Calculated properties

According to DFT-r2SCAN, NaCl-type gallium monoarsenide has a unit cell volume (Z = 4) of 151.3 Å³.
According to r2SCAN+rVV10, orthorhombic TaBrCl4 [Pmmn] has a unit cell volume (12 atoms) of 379.6 Å³ and a volume per atom of 31.63 Å³.
At the DFT-r2SCAN level, orthorhombic LaTi2N2 [Immm] shows a unit cell volume of 152.8 Å³ and a number of atoms in the cell of 10.
At the PET-OMat-S (machine-learned potential) level, orthorhombic Ba2MnVO6 [Pmm2] shows a unit cell volume of 135.0 Å³, a number of atoms in the cell of 10 and a volume per atom of 13.50 Å³.
At the DFT-r2SCAN level, palmierite-type Ba3Nb2O8 shows a unit cell volume (hexagonal axes) of 679.8 Å³ and a number of atoms in the cell of 39.
At the r2SCAN+U level, HgNiPuO6 [C2/c] shows a unit cell volume (36 atoms) of 497.5 Å³.
At the GFN1-xTB (tight binding) level, trigonal Ge7Si5 [P3m1] shows a unit cell volume of 279.8 Å³, a number of formula units Z of 1 and a volume per atom of 23.32 Å³.
At the r2SCAN-L level, Nb4InC2Te [P-6m2] shows a unit cell volume (Z = 1) of 129.1 Å³.
According to DFT-r2SCAN, cubic La3Ga [Pm-3m] has a unit cell volume of 120.1 Å³ and a number of formula units Z of 1.
According to DFT-PBE, tetragonal MoO3 (molybdic anhydride) [P4/nmm] has a unit cell volume (Z = 2) of 119.1 Å³ and a volume per atom of 14.88 Å³.
According to WC, trigonal LaIn2NC2 [P-3m1] has a unit cell volume of 91.51 Å³, a number of formula units Z of 1 and a volume per atom of 15.25 Å³.
According to DFT-r2SCAN, La2Zr3Ge4 [P21/c] has a unit cell volume (18 atoms) of 406.1 Å³.
According to rev-vdW-DF2, tetragonal Nb5Si3 (pentaniobium trisilicide) [I4/mcm] has a unit cell volume (32 atoms) of 514.6 Å³.
At the DFT-r2SCAN level, tetragonal DyRu2Ge2 [I4/mmm] shows a unit cell volume of 175.5 Å³ and a number of formula units Z of 2.
According to DFT-r2SCAN, CaZn2Ge2 [P4/nmm] has a unit cell volume of 191.1 Å³, a number of formula units Z of 2 and a volume per atom of 19.11 Å³.
At the DFT-r2SCAN level, orthorhombic HfTaSi [Fmmm] shows a unit cell volume of 409.2 Å³, a number of atoms in the cell of 24 and a volume per atom of 17.05 Å³.
At the SevenNet-0 (machine-learned potential) level, Sr2YS3 [P-3m1] shows a unit cell volume of 151.6 Å³, a number of atoms in the cell of 6 and a volume per atom of 25.26 Å³.
At the RPBE level, tetragonal thallium monoselenide [I4/mcm] shows a unit cell volume (Z = 8) of 534.4 Å³ and a volume per atom of 33.40 Å³.
According to DFT-r2SCAN, tetragonal BaAgSF [P4/nmm] has a unit cell volume (8 atoms) of 168.8 Å³ and a volume per atom of 21.10 Å³.
According to DFT-PBEsol, monoclinic IrNiCu5 [Cm] has a unit cell volume of 163.4 Å³, a number of atoms in the cell of 14 and a volume per atom of 11.67 Å³.
At the DFT-r2SCAN level, rhombohedral Ca3Pt8Au [R3m] shows a unit cell volume (hexagonal axes, 36 atoms) of 655.9 Å³.
According to r2SCAN+U, monoclinic Co2P2O7 (dicobalt diphosphate) [C2/m] has a unit cell volume of 238.3 Å³, a number of atoms in the cell of 22 and a volume per atom of 10.83 Å³.
At the optB88-vdW level, hcp zirconium shows a unit cell volume (2 atoms) of 46.22 Å³.
According to r2SCAN+U, monoclinic Ca2HfTiO6 [P2_1/c] has a unit cell volume (20 atoms) of 238.6 Å³.
According to GFN1-xTB (tight binding), 2H-tungsten(IV) sulfide (remark: doubtful: it relaxed to a cell whose proportions differ from the given one's by over 8%) has a unit cell volume (Z = 2) of 102.5 Å³.
At the DFT-r2SCAN level, orthorhombic SrMgGe2 [Pnma] shows a unit cell volume (32 atoms) of 767.7 Å³.
According to DFT-PBEsol, monoclinic La2Pd4Pt2Ga [C2/m] has a unit cell volume (Z = 2) of 333.2 Å³.
At the r2SCAN+D4 level, trigonal Ca2CdTe3 [P-3m1] shows a unit cell volume (6 atoms) of 184.0 Å³ and a volume per atom of 30.66 Å³.
According to PET-OMAD-S (machine-learned potential), cubic HfTaNbIr [F-43m] has a unit cell volume of 272.0 Å³ and a number of atoms in the cell of 16.
At the DFT-PBE level, hexagonal KBr (potassium bromide) [P6_3/mmc] shows a unit cell volume of 151.6 Å³ and a number of formula units Z of 2.
According to r2SCAN+U, monoclinic Li2FeCrO4 [C2/m] has a unit cell volume of 142.9 Å³ and a number of formula units Z of 2.
According to DFT (LDA), HgZn4Se4Te [Imm2] has a unit cell volume of 481.4 Å³ and a number of formula units Z of 2.